MnPdAsO6 (C2/c)
functional: r2SCAN+U
effective density of valence states at 300 K: 9e+19 per cm³
distance to the next valence band of its spin: 0.04 eV
distance to the valence top of the other spin: 0.23 eV

CmAtBr$_{2}$ (#12)
functional: r2SCAN+rVV10
effective density of valence states at 300 K: 4.6e+19 per cm³
distance to the next valence band of its spin: 0.11 eV